r²SCAN predicts that Ta₃C₂ (tantalum carbide) (R3̄m, No. 166) has a density of 14.81 g/cm³, a cohesive energy of 8.53 eV/atom and a states at Fermi level of 0.245 per eV per atom. GGA-PBE predicts that Hg3Te2Br2 (I213) has a density of 6.92 g/cm³, an energy above competing phases of -31 meV/atom and a cohesive energy of 1.51 eV/atom. Measurements on it find a density of 7.59 g/cm³ (cubic, calculated from X-ray cell). r²SCAN predicts that LiCuMnSe₂ (lithium copper manganese selenide) (P2₁/m, No. 11) has a density of 4.94 g/cm³, an energy above competing phases of 22 meV/atom and a cohesive energy of 3.58 eV/atom. GGA-PBEsol gives TiRuAl2 (F-43m) a density of 5.948 g/cm³, a mean distance to the nearest neighbour of 2.640 Å, a lattice constant a of 6.096 Å and a mean distance from the Ru site to its 12 nearest neighbours of 2.776 Å. r²SCAN gives SrLaAlO₄ (strontium lanthanum aluminum oxide) (I4mm, No. 107) a density of 5.95 g/cm³ and an energy above competing phases of -10 meV/atom. As measured, SrLaAlO4 (tetragonal, I4/mmm) has a density of 5.93 g/cm³. r²SCAN gives Pd₃Po₂ (R32, No. 155) a density of 10.62 g/cm³, an energy above competing phases of 1 meV/atom, a cohesive energy of 3.56 eV/atom and a states at Fermi level of 0.32 per eV per atom. r2SCAN+U gives FeRb₂I₂Br₂ (P2₁2₁2, No. 18) a density of 3.07 g/cm³ and an energy above competing phases of 42 meV/atom. r2SCAN+U gives BaMoP₂O₈ (C2/m, No. 12) a density of 4.13 g/cm³ and an energy above competing phases of -19 meV/atom. r²SCAN gives Zn₂MnBa₂As₂O₂ (I4/mmm, No. 139) a density of 6.13 g/cm³, a cohesive energy of 3.96 eV/atom and a states at Fermi level of 0.05 per eV per atom. r2SCAN+rVV10 gives Cs₂KAuO (cesium potassium gold oxide) (Cmcm, No. 63) a density of 5.17 g/cm³, an energy above competing phases of 39 meV/atom and a cohesive energy of 2.66 eV/atom. r²SCAN predicts that Ta3C2N (R3m) has a density of 14.69 g/cm³, a cohesive energy of 8.13 eV/atom and a states at Fermi level of 0.256 per eV per atom. r2SCAN+U predicts that Co₂F₇ (cobalt fluoride) (P1, No. 1) has a density of 3.72 g/cm³ and an energy above competing phases of 60 meV/atom. r²SCAN gives Mo₂CoB₂ (molybdenum cobalt boride) (P4/mbm, No. 127) a density of 8.78 g/cm³, an energy above competing phases of 78 meV/atom, a cohesive energy of 6.06 eV/atom and a states at Fermi level of 0.52 per eV per atom. r²SCAN predicts that YbRh6P4 (P-6m2) has a density of 9.81 g/cm³, an energy above competing phases of 39 meV/atom, a cohesive energy of 5.33 eV/atom and a states at Fermi level of 0.78 per eV per atom. GGA-PBEsol gives LaAcPt₂Si₂ (lanthanum actinium platinum silicide) (P6̄m2, No. 187) a density of 9.99 g/cm³ and a states at Fermi level of 0.75 per eV per atom. r2SCAN+rVV10 predicts that β-TeO₃ has a density of 6.46 g/cm³, an energy above competing phases of -79 meV/atom and a cohesive energy of 3.77 eV/atom. In experiments on it, the density is 5.07 g/cm³.